First-principles data

* Co4AlIn2Ge (Pmmm, no. 47), +1.5% biaxial strain in the (001) plane: LDA theoretical bandgap energy 0.00 eV
* GeNb9O9Cl20F (Cm): r2SCAN, static, by perturbation theory largest static nonlinear optical coefficient d for parallel polarisations 75.95 pm/V, powder average of the second-order non-linear coefficient d at zero frequency 33.68 pm/V
* NaRhGeO4 (Pmmn): r2SCAN enthalpy of formation -1.59 eV/atom
* Pd4Cu3Ge (I4/mmm, no. 139): r2SCAN (remark: elastically unstable) crystal density 10.6 g/cm³
* Ba3Ca3Mo2N8 (P2_12_12_1, no. 19): r2SCAN electron effective mass m_e* along the a direction 0.77 m_e, electron effective mass along [010] 1.7 m_e, electron effective mass along [001] 6.3 m_e
* SnTaSe4 (C2/m): r2SCAN+rVV10 elastic stiffness C44 32.2 GPa, elastic stiffness C55 24.7 GPa, elastic stiffness C66 21.6 GPa, elastic stiffness C15 -9.7 GPa, elastic stiffness C25 -7.8 GPa, elastic stiffness C35 -26.0 GPa
* LiBS2O8 (Pc, no. 7): r2SCAN compression modulus 34 GPa
* Na5AuSb2 (R-3m, no. 166): r2SCAN+rVV10 electron DOS mass m_de 1.6 m_e, effective density of states at the conduction band edge at room temperature 4.9e+19 cm^-3, energy distance from the lowest conduction band to the next 1.55 eV, hole mass 0.71 m_e, effective hole mass for density of states calculations 2.1 m_e, N_v at room temperature 7.5e+19 cm^-3